First-principles data

[MACE-MPA-0+D3(BJ) (machine-learned potential)] SnGe₂S₆ [C2/c]: lowest Γ-point phonon frequency excluding acoustic modes (imaginary reported as negative) = 50.53 cm^-1
[DFT-r2SCAN] Pd₁₂Cr₃Mg [P4/mmm]: electron occupation of the 3d subshell per chromium atom = 4.8, mean energy of the filled chromium 3d states measured from the Fermi level = -1.83 eV, electron occupation of the 4d subshell per palladium atom = 9.4, mean energy of the filled palladium 4d states measured from the Fermi level = -2.75 eV
[DFT-r2SCAN] Zn₅Hg₂S₇ [I4̄m2], -1% biaxial strain in the (001) plane: average electron effective mass = 0.18 mₑ
[DFT-r2SCAN] Pd₂Mg₃Ca₂ [C2/m]: stiffness matrix element C46 = 0.9 GPa
[r2SCAN shifted to the HSE06 gap] CaNa₂SbH [P4/mmm]: long-wavelength index of refraction = 2.63, ion-clamped dielectric constant = 6.94, refractive index at a wavelength of 589 nm = 3.44, optical anisotropy Δn in the long-wavelength limit = 0.271, birefringence (λ = 589 nm) = 0.993, threshold energy for direct absorption of 1 per micrometer = 2.13 eV
[DFT-r2SCAN] PdIrBa₂Ge [P4/nmm]: real part of the relative permittivity at 633 nm = 3.6, ε_2 at 633 nm = 13
[HSE06 + spin-orbit coupling] CdK₄As₂ [R3̄m]: undoped conductivity σ along lattice vector a divided by scattering time τ at 900 K = 0.0053 ×10¹⁸ per Ω m s, undoped electrical conductivity over relaxation time along the c axis at 900 K = 0.0065 ×10¹⁸ per Ω m s
[DFT-r2SCAN] Al₄IrLa [Cmcm]: stiffness matrix element C44 = 53.9 GPa, stiffness matrix element C55 = 75.7 GPa, stiffness matrix element C66 = 56.7 GPa
[r2SCAN+rVV10] Al₂Mg₃Se₆ [R3]: average phonon frequency of the Mg atoms = 255 cm^-1, average phonon frequency of the Al atoms = 306 cm^-1, average phonon frequency of the Se atoms = 139 cm^-1
[r2SCAN+U] CrSc₂SbO₈ [Cmmm]: θ_CW = 2.9 K
[r2SCAN+rVV10] C₈H₈Br₂N₄O₂Re [C2/c]: local magnetic moment on Re = 0.34 μB, local magnetic moment on Br = 0.06 μB
[DFT-r2SCAN] Sn₄Ag₃ScSr₂ [P4̄m2]: interband contribution to ε_2 at 3 eV = 12, interband contribution to ε_2 at 5 eV = 5.2
[DFT-PBEsol] orthorhombic FeS₂, -1.2% uniaxial strain along [010]: average electron effective mass = 1.48 mₑ
[DFT-HSE06] InGaZnO₄ glass, Co substituting for Ga, mean over sites (remark: this method failed its lab check; a learned potential made the glass): effective Hubbard U in charge state 0 = 1.46 eV
[r2SCAN+rVV10] PuGaBa₂S₅ [Cmc2₁]: maximum spin moment within an atomic sphere = 4.65 μB, energy of the most stable non-altermagnetic spin configuration with respect to the most stable altermagnetic one = -0.6 meV per magnetic atom
[r2SCAN with HSE06 band edges] NbScO₄ [Pnc2], vanadium substituting for Sc: zero-phonon transition energy for electron capture by the q = +2 defect = 2.54 eV, Franck–Condon shift for electron capture at charge +2 = 0.88 eV, mean phonon energy E_ph for capture of an electron by the +2 charge state = 75 meV, lower-bound estimate of the Huang–Rhys parameter S for electron trapping in charge state +2 = 11.7, classical barrier for nonradiative electron capture in the +2 charge state = 0.78 eV, emission peak energy for radiative electron capture in charge state +2 = 1.66 eV
[DFT-r2SCAN] Au₂FeZr₅ [Cmcm]: cell volume per atom = 20.1 Å3/atom
[DFT-r2SCAN] EuHfP₂O₈ [C2/m]: electron occupation of the 5d subshell per europium atom = 0.6, VBM-referenced center of mass of the occupied Eu 5d partial DOS = -7.19 eV, electron occupation of the 4f subshell per europium atom = 7.0, VBM-referenced center of mass of the occupied Eu 4f partial DOS = -0.08 eV, electron occupation of the 5d subshell per hafnium atom = 1.5, VBM-referenced center of mass of the occupied Hf 5d partial DOS = -8.15 eV
[DFT (LDA)] Al₃Ga₄As₇ [C2], C2 order with 48% unlike pairs: cell volume per atom = 22.5 Å3/atom
[DFT-PBEsol] TiZr₅Sc₃ [P6̄2m]: crystal density = 5.47 g/cm³, E_compound − E_competing phases = 23 meV per atom, DOS at the Fermi level = 1.18 per eV per atom
[DFT-r2SCAN] IrPdCaO₆ [P3̄1c], at 300 K: cubic-to-harmonic force ratio in percent at classical thermal displacements = 14, percent 4-phonon contribution to τ⁻¹ of heat-carrying phonons = 4, percentage contribution of tunneling to thermal conductivity = 2
[anisotropic Eliashberg theory in r2SCAN] cubic perovskite NbBaO₃: anisotropic Migdal–Eliashberg critical temperature T_c calculated with r²SCAN = 0.0 K
[r2SCAN+rVV10] KNa2At3 [I4/mmm]: energy above the convex hull = 22 meV per atom, crystal density = 5.01 g/cm³, formation energy with SOC = -1.201 eV/atom
[DFT-r2SCAN] BaCu2O2 [I41/amd]: average electron effective mass = 0.38 mₑ